DFT results

AlTi₂C MAX phase by r2SCAN → unit cell volume 110.9 Å³, number of formula units Z 2, volume per atom 13.86 Å³
ordered PbS₀.₁₂₅Se₀.₃₇₅Te₀.₅ [C2/m] by PBEsol → unit cell volume (32 atoms) 973.9 Å³
ordered Ba₀.₅Ca₀.₅ZrO₃ [P4/mmm] by PBE → unit cell volume 148.1 Å³, number of atoms in the cell 10
YScSb [P4/nmm] by LDA → unit cell volume (6 atoms) 143.8 Å³
GaAgSe₂O₈ [C2/m] by r2SCAN+D4 → unit cell volume (Z = 2) 311.4 Å³, volume per atom 12.98 Å³
Ag₂Ni₃Ba [P6/mmm] by MACE-MPA-0 (machine-learned potential) → unit cell volume (6 atoms) 111.7 Å³
C14 Laves phase Re₂Zr by r2SCAN → unit cell volume (Z = 4) 208.3 Å³, volume per atom 17.36 Å³
Ho₄DySm₃ [Pmn2₁] by r2SCAN → unit cell volume 527.8 Å³, number of formula units Z 2
orthorhombic FeSi₂ by r2SCAN → unit cell volume (48 atoms) 586.6 Å³, volume per atom 12.22 Å³
Sr3Fe2O5 [Immm] by r2SCAN+U → unit cell volume 291.2 Å³, number of atoms in the cell 20
Sn₇Au₄Rh₃Hf₆ [C2] by r2SCAN → unit cell volume 901.2 Å³, number of formula units Z 2
Hf6O [P-31c] by r2SCAN → unit cell volume (14 atoms) 271.9 Å³
GdS [Fm3̄m] by r2SCAN → unit cell volume 174.6 Å³, number of atoms in the cell 8
spinel MgRh2O4 [Fd-3m] by r2SCAN → unit cell volume (Z = 8) 625.5 Å³, volume per atom 11.17 Å³
Al₃Rh₂Ta [P4/mmm] by PBEsol → unit cell volume (6 atoms) 85.14 Å³
Rh4Cu2In2BC [I4/mmm] by r2SCAN → unit cell volume 267.8 Å³, number of formula units Z 2, volume per atom 13.39 Å³
Li2CdSiSeS2Te [P1] by PBEsol → unit cell volume (Z = 1) 183.7 Å³, volume per atom 22.96 Å³
InCdTeSe [P4/mmm] by PBE+D4 → unit cell volume (4 atoms) 105.0 Å³, volume per atom 26.26 Å³
Y4O5 [P-3m1] by r2SCAN → unit cell volume (Z = 7) 955.7 Å³
Mg₆SSe₅ [C2/m] by r2SCAN → unit cell volume 479.9 Å³, number of formula units Z 2
PtSe₂ [R3̄m] by HSE06+D3 → unit cell volume (hexagonal axes, Z = 3) 190.3 Å³
Ni₂Ag₇ [I4/mmm] by EAM (force field) → unit cell volume (18 atoms) 288.3 Å³, volume per atom 16.02 Å³
W₆Nb₄Ta₁₄GeS₃ [P4mm] by PBEsol → unit cell volume 467.9 Å³, number of formula units Z 1
Li2Ga2AlGe [P1] by PET-OMat-S (machine-learned potential) → unit cell volume (12 atoms) 214.2 Å³